Computed values

NbGaF6 in Fm-3m by DFT-HSE06 → cell volume 754.3 Å³, number of atoms in the cell 32, volume per atom 23.57 Å³
CaZn(CO3)2 in R-3 by DFT-HSE06 → cell volume (hexagonal axes) 325.2 Å³, number of formula units Z 3
GaSc2N3 in C2/m by DFT-r2SCAN → cell volume (24 atoms) 258.3 Å³
beta-AgI by DFT (LDA) → cell volume (4 atoms) 129.0 Å³, volume per atom 32.24 Å³
Pd2RhSc in P4/mmm by SevenNet-0 (machine-learned potential) → cell volume 63.67 Å³, number of atoms in the cell 4
Sn2CoSc2 in I4_1/amd by DFT-r2SCAN → cell volume 404.8 Å³, number of formula units Z 4, volume per atom 20.24 Å³
LiThIrSn in F-43m by DFT-r2SCAN → cell volume 321.1 Å³, number of formula units Z 4, volume per atom 20.07 Å³
Al2PSb in P3m1 by SCAN → cell volume (4 atoms) 98.46 Å³, volume per atom 24.62 Å³
Sn4Ga2Mn6Tm in P6/mmm by DFT-r2SCAN → cell volume (13 atoms) 234.0 Å³
GeSiB2As4O13 in P1 by DFT-HSE06 → cell volume 383.7 Å³, number of formula units Z 1
LiNbO3-type TiMgO3 by r2SCAN+rVV10 → cell volume (hexagonal axes, Z = 6) 303.5 Å³
Cu2RhMo in P4/mmm by DFT-PBEsol → cell volume 52.08 Å³, number of formula units Z 1
InAl5N2P4 in Pm by MACE-MPA-0 (machine-learned potential) → cell volume (12 atoms) 212.4 Å³
ordered Si0.5Ge0.5 in P2_1 by DFT (LDA) → cell volume 223.2 Å³, number of atoms in the cell 12, volume per atom 18.60 Å³
Co5Th5Y3Si9 in Amm2 by DFT-r2SCAN → cell volume 909.9 Å³, number of atoms in the cell 44
CrHf3N5 in P-1 by DFT-r2SCAN → cell volume (Z = 2) 219.4 Å³, volume per atom 12.19 Å³
C6H23N3NiO7S in P-1 by rVV10 → cell volume 667.0 Å³, number of atoms in the cell 82
CdGePAs in C2 by DFT-PBEsol → cell volume 376.1 Å³, number of atoms in the cell 16
Al4FeCr3 in P4/mmm by DFT-r2SCAN (remark: not the ground state) → cell volume (8 atoms) 108.5 Å³, volume per atom 13.56 Å³
KGa2 in Imma by DFT-r2SCAN → cell volume (Z = 4) 292.1 Å³
Cu2Ir in Immm by DFT-r2SCAN → cell volume 75.70 Å³, number of atoms in the cell 6
Eu2VMoO8 in I-4 by DFT-r2SCAN → cell volume 317.0 Å³, number of formula units Z 2
Sc3O7P in R3m by DFT-r2SCAN → cell volume (hexagonal axes) 432.3 Å³, number of formula units Z 3
Zn2NiO3 in P-3m1 by rigid-ion Morse (force field) → cell volume (6 atoms) 54.60 Å³, volume per atom 9.100 Å³
GaHfMg2 in P4/mmm by DFT-HSE06 → cell volume 76.86 Å³, number of formula units Z 1
Ni3Ti2ZrSi3 in P3m1 by PET-OMat-S (machine-learned potential) → cell volume 135.7 Å³, number of formula units Z 1
Cu4Mg4As3P in I4mm by PET-OMAD-S (machine-learned potential) → cell volume 381.4 Å³, number of atoms in the cell 24
Cd3PBrI2 in Pm by DFT-r2SCAN → cell volume (Z = 1) 248.7 Å³
Rh5ZrSi in P4/mmm by DFT-r2SCAN → cell volume 104.4 Å³, number of formula units Z 1
Al5RhY3 in P-62m by DFT-r2SCAN → cell volume (Z = 1) 184.6 Å³, volume per atom 20.51 Å³
Ag7Ni in Cmmm by EAM (force field) → cell volume (16 atoms) 263.6 Å³
AgNbS4 in P1 by DFT-r2SCAN → cell volume 279.5 Å³, number of formula units Z 2